Calculations on layered LiRhO₂ with r2SCAN yield a highest phonon frequency ω_max of 627 cm-1, a frequency of the highest longitudinal optical (LO) mode at the Γ point of 627 cm-1, an average phonon frequency ⟨ω⟩ of 359 cm-1, a Debye temperature ΘD based on the mean phonon frequency ⟨ω⟩ of 689 K, a largest gap in the vibrational density of states (VDOS) of 0 cm-1 and a zero-point vibrational energy of 66.8 meV atom⁻¹.
Calculations on monoclinic Tl₂MnIn₂Cl₆ (C2/m) with r2SCAN+U+rVV10 yield an electric field gradient Vzz at Tl of 5.82 ×10²¹ V/m², an EFG asymmetry parameter η at the Tl site of 0.11, an electric field gradient Vzz at Mn of -0.32 ×10²¹ V/m², an EFG asymmetry parameter η at the Mn site of 0.13, a Mn quadrupolar coupling magnitude of 2.55 MHz and a maximum manganese nuclear quadrupole resonance (NQR) frequency of 0.762 MHz.